When Ti3InN (Cmmm) is calculated with r²SCAN, the distance to the convex hull is 37 meV per atom, the E_coh is 5.22 eV atom⁻¹, the N(EF) is 0.66 per eV per atom, the bare Sommerfeld coefficient is 7.80 mJ/(mol K²) and the volumetric mass density is 5.93 g cm⁻³. As measured, Ti3InN (cubic, Pm-3m) has a density of 6.15 g/cm³ (X-ray density).
We ran r2SCAN+rVV10 on MnGe2Te4 (R-3m) and found that its distance to the convex hull is 5 meV per atom, its E_coh is 3.30 eV atom⁻¹, its N(EF) is 0.31 per eV per atom, its bare Sommerfeld coefficient is 5.18 mJ/(mol K²), its volumetric mass density is 6.22 g cm⁻³ and its formation energy E_f calculated with spin–orbit coupling (SOC) is -0.207 eV atom⁻¹.
When VCo9Al2 (P4/mmm) is calculated with r²SCAN, the distance to the convex hull is 120 meV per atom, the E_coh is 4.65 eV atom⁻¹, the N(EF) is 0.71 per eV per atom, the bare Sommerfeld coefficient is 20.0 mJ/(mol K²) and the volumetric mass density is 7.75 g cm⁻³.
We ran r²SCAN on AgGaAl14 (Amm2) and found that its distance to the convex hull is 43 meV per atom, its E_coh is 3.46 eV atom⁻¹, its N(EF) is 0.38 per eV per atom, its bare Sommerfeld coefficient is 14.2 mJ/(mol K²) and its volumetric mass density is 3.58 g cm⁻³.
When MgPdPtGa (F-43m) is calculated with r²SCAN, the distance to the convex hull is 25 meV per atom, the E_coh is 4.34 eV atom⁻¹, the N(EF) is 0.38 per eV per atom, the bare Sommerfeld coefficient is 3.56 mJ/(mol K²), the volumetric mass density is 11 g cm⁻³ and the formation energy E_f calculated with spin–orbit coupling (SOC) is -0.738 eV atom⁻¹.
We ran r²SCAN on LaFeCoAs2 (I-4m2) and found that its distance to the convex hull is 170 meV per atom, its E_coh is 4.52 eV atom⁻¹, its N(EF) is 0.48 per eV per atom, its bare Sommerfeld coefficient is 5.60 mJ/(mol K²) and its volumetric mass density is 7.32 g cm⁻³.
We ran r²SCAN on Sr2Mg3Cu2 (C2/m) and found that its distance to the convex hull is 45 meV per atom, its E_coh is 2.42 eV atom⁻¹, its N(EF) is 0.49 per eV per atom, its bare Sommerfeld coefficient is 8.05 mJ/(mol K²) and its volumetric mass density is 3.50 g cm⁻³.
We ran r²SCAN on CaBe2Ge2-type LaNi2As2 and found that its distance to the convex hull is 10 meV per atom, its E_coh is 4.72 eV atom⁻¹, its N(EF) is 0.38 per eV per atom, its bare Sommerfeld coefficient is 4.50 mJ/(mol K²) and its volumetric mass density is 7.92 g cm⁻³.